r2SCAN gives the (1 1 -1) facet of strontium pyrovanadate in C2/m, no. 12 (terminated by 2 O over V) an occupied surface-state energy referenced to the valence band top of 0.35 eV and a half the trace of the surface stress tensor (tensile positive) of 1.4 N/m.
r2SCAN+U predicts that the (10-11) facet of hexagonal FeInO3 (terminated by a half layer of O over a half layer of FeO, a half layer of In, a half layer of FeO, a half layer of O and In) has an occupied surface-state energy referenced to the valence band top of 0.54 eV, an empty surface state depth below EC of 0.83 eV and a half the trace of the surface stress tensor (tensile positive) of 1.0 N/m.